DFT results

With HISS, we obtain for the (110) facet of Pd3Se (space group Cmcm, orthorhombic) (13.6 Å thick film) an electron work function of 5.2 eV. Calculations on a two-dimensional (2D) nanosheet of Mn2CoO6 (space group P-31m, trigonal) (1-layer) with rVV10 yield an electron work function of 8.0 eV. With HSE06, we obtain for the (100) facet of Ta4Co5 (space group I4/mmm, tetragonal) (4.0 Å thick film) an electron work function of 3.7 eV. Calculations on the (0001) facet of Y3NiZn3Ge2 (space group P-62m, hexagonal) (Y3Ni-terminated, with Zn3Ge2 beneath) with r2SCAN yield an electron work function of 3.6 eV. With HSE06, we obtain for a thin (11-20)-oriented layer of SrMgZn2Ge2 (approximately 9 Å thick, indexed in the ordered unit cell, with Cd on the outermost Zn sites) an electron work function of 3.4 eV. Calculations on the (101) facet of YMn2Ge2 (space group I4/mmm, tetragonal) (Ge-terminated, with Mn beneath) with r2SCAN yield an electron work function of 4.8 eV. With r2SCAN, we obtain for the (100) facet of Y6As3PSe2 (space group C2/m, monoclinic) (Y2AsSe-terminated, with Y2AsP beneath) an electron work function of 3.0 eV. Calculations on the (001) facet of Na3Cd2In9 (space group Immm, orthorhombic) with r²SCAN+rVV10 yield an electron work function of 3.6 eV.